DFT results

According to PBEsol+DMFT at 600 K with a fixed double counting, paramagnetic, orthorhombic VNi8Si2 in Immm, orthorhombic (double counting: fixed, bands: pbesol, kelvin: 600) has a paramagnet's gap by DMFT of 0.0 eV, a mass enhancement by DMFT of 1.31, an electronic heat capacity coefficient γ by DMFT, per formula unit of 11.5 mJ/(mol K²), a paramagnet's largest lasting local moment along one axis by DMFT of 0.19 μB and a largest instantaneous local moment along one axis by DMFT of 1.86 μB.
At the r2SCAN meta-GGA level, Ba3BN3 in P4/mmm shows a gap slope with pressure of -41.3 meV/GPa, a computed gap slope with log volume of 2.50 eV, a computed least direct gap slope with log volume of 2.46 eV and a hydrostatic bulk modulus of 60.7 GPa.
According to r²SCAN+rVV10, trigonal Zr3Br2Cl4 in P3m1, trigonal has an electron density of states mass of 2.5 m_e, an effective density of conduction states at 300 K of 1e+20 per cm³, a distance to the next conduction band of 0.03 eV, a hole mass of 0.68 m_e, a hole density of states mass of 1.5 m_e and an effective density of valence states at 300 K of 4.6e+19 per cm³.
At the r2SCAN meta-GGA level, LiLa2TcO6 in P21/c shows a mean spins with what they induce (Tc) of 2 μB.
At the r2SCAN meta-GGA level, the cubic Bi2Pt2O7 (1 1 0) surface in Fd-3m, cubic shows a surface energy of 1.11 J/m2.
According to r²SCAN+rVV10 and r²SCAN, tetragonal Ba4PdP2 in I-42d, tetragonal has an electron Frohlich coupling of 0.994, an electron polaron binding of 23 meV, an electron polaron mass of 0.44 m_e, a hole Frohlich coupling of 0.803, a hole polaron binding of 19 meV and a hole polaron mass of 0.33 m_e.
At the r²SCAN+rVV10 level, monoclinic La6P2TeSe3 in C2/m, monoclinic shows an elastic constant (C44) of 74.6 GPa, an elastic constant (C55) of 31.9 GPa, an elastic constant (C66) of 27.3 GPa, an elastic constant (C15) of 22.2 GPa, an elastic constant (C25) of -11.2 GPa and an elastic constant (C35) of -8.6 GPa.
At the r²SCAN+U level, triclinic NaAg3Ru2(SO4)6 in P-1, triclinic shows a formation energy of -1.31 eV/atom.
At the r²SCAN+rVV10 level, rhombohedral Li2InSbBr6 in R-3, rhombohedral shows a formation energy of -1.08 eV/atom.
At the r2SCAN meta-GGA level, the (100) surface of Sr7Ga16CrTe16Se16 in P2 shows a surface energy of 0.34 J/m2.
According to r2SCAN meta-GGA, orthorhombic NbCoRuRh in Pmmm, orthorhombic has a magnetic moment of 0.00 μB/atom.
At the HSE06 with spin–orbit coupling level, electrons in Ba2SrTeO6 in R-3 shows a Seebeck coefficient at 300 K (doping 1e+18 per cm³) of -389 μV/K, a Seebeck coefficient at 300 K (doping 1e+19 per cm³) of -200 μV/K and a Seebeck coefficient at 300 K (doping 1e+20 per cm³) of -61 μV/K.
According to r2SCAN meta-GGA, LiSi11B6 in P-1 has a formation energy of 0.12 eV/atom.
According to HSE06 hybrid DFT, the lanthanum–yttrium complex (La_Hf–Y_Hf) in monoclinic HfO2 in P2_1/c, monoclinic (remark: the host may rearrange around La_Hf–Y_Hf(0)) has a metastable transition level above valence band (0/-1) of 1.31 eV and a metastable transition level below conduction band (0/-1) of 4.37 eV.
According to PET-OMAD-S (machine-learned potential), As4Te3 in R-3m has a volume of 24.9 Å³/atom.
At the DFT (PBEsol) level, trigonal InGaAlP3 in P3m1, trigonal shows a volume of 21.9 Å³/atom.